We ran r²SCAN+rVV10 on TeTl$_{2}$ [P$\bar{3}$m1, #164] and found that its net magnetic moment is 0.00 μB/formula unit.
We ran hybrid DFT (HSE06) on A-type Ce$_{2}$O$_{3}$ (remark: in its own antiferromagnetic order) and found that its net magnetic moment is 0.00 μB/formula unit.
When beta-FeO$_{4}$S is calculated with BLYP (remark: in its own antiferromagnetic order), the net magnetic moment is 0.00 μB/formula unit.
We ran DFT (r2SCAN) on Ga2IrO5 [P-1] and found that its net magnetic moment is 0.00 μB/formula unit.